| crystal | symmetry | theory | remark | result |
|---|---|---|---|---|
| Hf₆In₃N₄ | P-6m2 | DFT-r2SCAN | - | unit cell volume 206.8 Å³; number of formula units Z 1; volume per atom 15.91 Å³ |
| wurtzite Si₀.₅Ge₀.₅ | - | DFT-PBE | - | unit cell volume (4 atoms) 88.27 Å³ |
| Ge₃MnNi₄ | Im-3m | DFT-r2SCAN | not the ground state | unit cell volume (Z = 2) 195.5 Å³ |
| ordered TiTaSe₀.₇₅S₀.₂₅ | I4mm | rVV10 | - | unit cell volume (24 atoms) 451.1 Å³ |
| Cu₃Hf₃Mo₂Ti₃W | Imm2 | DFT-r2SCAN | - | unit cell volume 388.7 Å³; number of formula units Z 2 |
| LiN3 | R-3m | MACE-MPA-0 (machine-learned potential) | - | unit cell volume (hexagonal axes) 146.0 Å³; number of formula units Z 3 |
| NaCl2 | I4/mmm | mBEEF | - | unit cell volume (Z = 4) 330.7 Å³ |
| chalcopyrite AgInTe₂ | - | DFT-PBEsol | - | unit cell volume (16 atoms) 528.1 Å³ |
| O₄WZn | I4₁/a | r2SCAN-L | - | unit cell volume 268.6 Å³; number of atoms in the cell 24 |
| CaMg₃ | Fm-3m | DFT (LDA) | - | unit cell volume (16 atoms) 389.4 Å³ |
| Hf₂N₆NbZr₃ | P-62m | DFT (LDA) | - | unit cell volume (12 atoms) 134.8 Å³ |
| In2MnFeO6 | P-6m2 | DFT-PBEsol | - | unit cell volume (Z = 1) 116.9 Å³ |
| Cd2HgBeTe4 | Cm | DFT-HSE06 | - | unit cell volume 506.8 Å³; number of formula units Z 2; volume per atom 31.68 Å³ |
| HfTe | P63/mmc | DFT-r2SCAN | - | unit cell volume (Z = 2) 93.03 Å³; volume per atom 23.26 Å³ |
| C₃Cr₃Re₂ | P-6m2 | DFT-r2SCAN | - | unit cell volume (8 atoms) 80.72 Å³; volume per atom 10.09 Å³ |
| N₃NbZr₂ | I4/mmm | DFT-r2SCAN | - | unit cell volume 139.7 Å³; number of atoms in the cell 12 |
| Ni4GeSi3 | R3 | DFT-PBE | - | unit cell volume (hexagonal axes) 288.0 Å³; number of formula units Z 3; volume per atom 12.00 Å³ |
| TaN | Pm-3m | DFT-PBEsol | - | unit cell volume 74.78 Å³; number of formula units Z 3 |
| CoW₂ | Fm-3m | DFT-PBE | - | unit cell volume (Z = 4) 191.3 Å³; volume per atom 15.95 Å³ |
| CSnTiZr | P-6m2 | DFT-HSE06 | - | unit cell volume 129.9 Å³; number of formula units Z 2 |
| Cr2Co9Ni | P4/mmm | DFT-r2SCAN | - | unit cell volume (Z = 1) 131.9 Å³ |
| GaSc | Cmcm | DFT-r2SCAN | - | unit cell volume (Z = 4) 159.5 Å³ |
| YSc2Cu4Ge2Si2 | Immm | DFT-r2SCAN | - | unit cell volume 348.0 Å³; number of formula units Z 2 |
| CaPdSn | P2₁/c | MACE-MPA-0 (machine-learned potential) | - | unit cell volume 290.4 Å³; number of atoms in the cell 12; volume per atom 24.20 Å³ |
| BaO₆PbTi₂ | P4mm | DFT-r2SCAN | - | unit cell volume (Z = 1) 129.3 Å³ |
| C₄InTi₈ | I4/m | DFT-r2SCAN | - | unit cell volume (Z = 2) 358.0 Å³; volume per atom 13.77 Å³ |
| CoFe₂Ni | Pm-3m | DFT-r2SCAN | - | unit cell volume 183.0 Å³; number of formula units Z 4; volume per atom 11.44 Å³ |
| Cs₂Mn₃S₄ | C222 | DFT-r2SCAN | - | unit cell volume (18 atoms) 474.1 Å³ |
| Cu₂LaSi₂ | I4/mmm | DFT-r2SCAN | - | unit cell volume 170.3 Å³; number of formula units Z 2 |
| C₆NbTa₅ | P-3m1 | rSCAN | - | unit cell volume 133.1 Å³; number of atoms in the cell 12 |
| ordered Sn₀.₇₅Ge₀.₂₅O₂ | Pmmm | DFT-PBEsol | - | unit cell volume (12 atoms) 138.6 Å³ |
| VN | F-43m | SevenNet-0 (machine-learned potential) | - | unit cell volume 87.50 Å³; number of formula units Z 4 |